Calculated properties

monoclinic Li3Ca2SbO6 (C2/m) by r2SCAN meta-GGA => volume of the conventional unit cell (24 atoms) 278.2 Å³